Na (Im-3m): theory against experiment

C11: calculated: DFT-LDA 10.29 GPa; r2SCAN+D3 9.4 GPa; r2SCAN+D3(BJ) 9.23 GPa; BLYP 8 GPa; DFT (PBE) 8.68 GPa; r2SCAN+D4 8.8 GPa; vdW-DF 11.83 GPa; MACE-MPA-0 (machine-learned potential) 8.15 GPa; PBE+D3 10.2 GPa; SevenNet-0 (machine-learned potential) 7.78 GPa; PET-MAD-S 1.6 (machine-learned potential) 10.63 GPa; DFT (PBEsol) 8.81 GPa; r2SCAN meta-GGA 8.76 GPa; PET-OMAD-S (machine-learned potential) 8.31 GPa | expt.: 7 GPa (bcc, single crystal, 298 K)
Debye temperature: calculated: DFT (PBE) 152 K; r2SCAN+D3 161 K; SCAN 147 K; DFT (PBEsol) 154 K; DFT-LDA 160 K; revPBE+D3 168 K; r2SCAN+rVV10 158 K; optB86b-vdW 144 K; revPBE 148 K; RPBE 147 K; vdW-DF3-opt2 143 K; vdW-DF2 146 K; PBE+D3 165 K; r2SCAN meta-GGA 169 K | expt.: 160 K (approximate value); 158 K (low-temperature value)
Transverse speed of sound: calculated: DFT-LDA 1.66 km/s; BLYP 1.51 km/s; r2SCAN meta-GGA 1.7 km/s; LAK 1.86 km/s; RPBE 1.63 km/s; optB88-vdW 1.61 km/s; DFT (PBEsol) 1.66 km/s; SCAN 1.58 km/s; r2SCAN+rVV10 1.7 km/s; DFT (PBE) 1.64 km/s; r2SCAN+D4 1.7 km/s; vdW-DF3-opt2 1.55 km/s; revPBE 1.63 km/s; revPBE+D3 1.75 km/s | expt.: 1620 m/s, or 1.62 km/s; 1.7 km/s (293 K)
C12: calculated: PBEsol+D3(BJ) 9.11 GPa; r2SCAN+D3(BJ) 7.57 GPa; r2SCAN meta-GGA 7.18 GPa; DFT-LDA 8.7 GPa; MACE-MPA-0 (machine-learned potential) 6.91 GPa; DFT (PBEsol) 7.4 GPa; PBEsol+SOC 7.52 GPa; PET-OMAD-S (machine-learned potential) 7.85 GPa; revPBE 6.6 GPa; PET-OMat-S (machine-learned potential) 7.43 GPa; SevenNet-0 (machine-learned potential) 6.43 GPa; AM05 7.98 GPa; optB88-vdW 8.41 GPa; DFT (PBE) 7.31 GPa | expt.: 6.3 GPa (cubic, single crystal, 298 K, adiabatic); 6.24 GPa (single crystal, 299 K, adiabatic)
Shear modulus: calculated: r2SCAN meta-GGA 2.87 GPa; r2SCAN+D3 3.12 GPa; PBEsol+D3(BJ) 3.43 GPa; BLYP 2.34 GPa; optB88-vdW 4.29 GPa; vdW-DF2 2.65 GPa; PET-MAD-S 1.6 (machine-learned potential) 3.4 GPa; DFT (PBEsol) 2.81 GPa; DFT (PBE) 2.71 GPa; DFT-LDA 3.13 GPa; revPBE 2.57 GPa; r2SCAN+rVV10 2.97 GPa; vdW-DF 4.11 GPa; PBE+D4 2.73 GPa | expt.: 2.53 GPa
Longitudinal speed of sound: calculated: BLYP 3.19 km/s; r2SCAN+rVV10 3.4 km/s; revPBE+D3 3.44 km/s; DFT-LDA 3.42 km/s; vdW-DF2 3.3 km/s; LAK 3.32 km/s; RPBE 3.3 km/s; optB88-vdW 3.31 km/s; DFT (PBE) 3.34 km/s; optB86b-vdW 3.29 km/s; DFT (PBEsol) 3.35 km/s; SCAN 3.23 km/s; r2SCAN meta-GGA 3.38 km/s; r2SCAN+D4 3.39 km/s | expt.: 3310 m/s, or 3.31 km/s (bcc); 3.305 km/s